DFT results

1. tetragonal LuInP2O8 (space group I-4m2, tetragonal): GGA-PBEsol mean electronic relative permittivity 3.465, mean linear thermal expansion coefficient at 300 K 5.446 10⁻⁶/K, thermal expansion coefficient across the c axis at 300 K 5.738 10⁻⁶/K, thermal expansion coefficient along the c axis at 300 K 4.862 10⁻⁶/K, mean Grüneisen parameter at 300 K 0.954, heat capacity at constant pressure at 300 K 203.6 J/(mol K)
2. SiC3O8 (space group C2): GGA-PBEsol mean electronic relative permittivity 3.095, mean linear thermal expansion coefficient at 300 K 7.229 10⁻⁶/K, mean Grüneisen parameter at 300 K 0.793, heat capacity at constant pressure at 300 K 152.5 J/(mol K), entropy at 298.15 K 115.79 J/(mol K), long-wavelength refractive index (mean over directions) 1.759
3. Si2SeS3 (space group C2): GGA-PBEsol mean electronic relative permittivity 5.807, mean linear thermal expansion coefficient at 300 K 10.19 10⁻⁶/K, mean Grüneisen parameter at 300 K 0.488, heat capacity at constant pressure at 300 K 126.18 J/(mol K), entropy at 298.15 K 157.14 J/(mol K), long-wavelength refractive index (mean over directions) 2.410